When KNbO3 (Amm2) is calculated with WC (remark: doubtful: a reported test of magnetic order or of stability may not show what is said of it), the m_e* is 0.53 m_0.
We ran HSE06 on VMo5Ge2 (P-4m2) and found that its lowest zone-center optical phonon frequency (negative if imaginary) is 149.4 cm^-1.
We ran SevenNet-l3i5 (machine-learned potential) on Ga3Ru2Y2 (C2/m, #12) and found that its B_0 is 100 GPa.
We ran r2SCAN on CdF4Pd (I4/mcm, #140) and found that its bandgap (r2SCAN, SOC not included) is 1.42 eV.
We ran LDA on AlTi3Zn2 (Cmmm, #65) and found that its density of states within about 0.2 eV of the Fermi energy is 1.001 states/eV per atom.
When B2C2Tb (P4/mbm, #127) is calculated with r2SCAN, the modulus of rigidity is 135 GPa and the tensile modulus is 327 GPa.
We ran r2SCAN on Ga2H2Sr (P-3m1, #164) and found that its average QTAIM atomic volume of Sr is 18.5 Å³, its average QTAIM atomic volume of Ga is 21.4 Å³ and its average QTAIM atomic volume of H is 8.5 Å³.
When hole transport in PtSiZr (Pnma, #62) is calculated with HSE06 with spin–orbit coupling, the peak τ-scaled power factor σS²/τ at 300 K is 11 ×10¹⁰ W/(m K² s), the peak τ-scaled power factor σS²/τ at 600 K is 16 ×10¹⁰ W/(m K² s) and the peak τ-scaled power factor σS²/τ at 900 K is 14 ×10¹⁰ W/(m K² s).
We ran r2SCAN on HfZr2CoNi2Al3 (Amm2) and found that its density of states within about 0.4 eV of the Fermi energy is 0.623 states/eV per atom and its enthalpy of mixing ΔH_mix from the P-62m end members Zr3CoNi2Al3 and Hf3CoNi2Al3 is 0.279 meV atom⁻¹.
When Al3FeLu2 (R-3m, #166) is calculated with r2SCAN, the net magnetization is 0.42 μB per atom.
When conduction-band electrons in AgBi2CuO2Se2 (P-4m2, #115) is calculated with HSE06 with spin–orbit coupling, the thermoelectric power at 300 K and a carrier density of 1e+18 cm⁻³ is -312 μV/K, the thermoelectric power at 300 K and a carrier density of 1e+19 cm⁻³ is -142 μV/K and the thermoelectric power at 300 K and a carrier density of 1e+20 cm⁻³ is -62 μV/K.
We ran LDA on Pb3S2Se4Zn3 (Cm, #8) and found that its calculated bandgap is 0.92 eV.
When Vac_Al in spinel Al2S4Zn is calculated with r2SCAN with HSE06 band edges (remark: further charges may be stable), the unpaired electron number in the q = +3 state is 0.00, the unpaired electron number in the q = +2 state is 1, the unpaired electron number in the q = +1 state is 0.00, the unpaired electron number in the q = -1 state is 0.00, the unpaired electron number in the q = -2 state is 1 and the unpaired electron number in the q = -3 state is 0.00.
We ran r2SCAN+rVV10 on C13H18N2O4 (Cc, #9) and found that its effective mass of electrons at an angle of 20° to the normal of the ab plane is 7.6 m_0, its effective mass of electrons at an angle of 20° to the crystallographic a axis is 18 m_0 and its electron effective mass m_e* along the b direction is 23 m_0.
When the (100) Ba2CuO3 surface (Immm, #71) (film thickness 5.6 Å) is calculated with r2SCAN+rVV10, the γ_surf is 1.58 J/m2.
We ran r2SCAN+rVV10 on K2TlIrBr6 (R-3) and found that its m_h* (ab plane) is 2.6 m_0 and its hole effective mass along c is 2.5 m_0.